Computed values

When PbCl2-type EuF2 is calculated with r2SCAN, from the elastic constants, the polycrystalline P-wave velocity VP is 3.98 km/s, the polycrystalline shear wave velocity vs is 1.95 km/s and the elastic Debye temperature is 265 K. In experiments on EuF2 (fluorite, Fm-3m), the longitudinal speed of sound is 4.085 km/s (300 K, Hill average, ultrasonic pulse), the transverse speed of sound is 2.208 km/s (300 K, Hill average, ultrasonic pulse) and the Debye temperature is 287.4 K (single crystal, 300 K, from elastic constants, from Hill average velocities).
We ran r2SCAN, from the elastic constants on Be2MgTe3 in Cmc2_1, #36 and found that its polycrystalline P-wave velocity VP is 4.38 km/s, its polycrystalline shear wave velocity vs is 2.45 km/s and its elastic Debye temperature is 274 K.
We ran r2SCAN, from the elastic constants on YGeAsO6 in P312, #149 and found that its polycrystalline P-wave velocity VP is 7.48 km/s, its polycrystalline shear wave velocity vs is 4.10 km/s and its elastic Debye temperature is 600 K.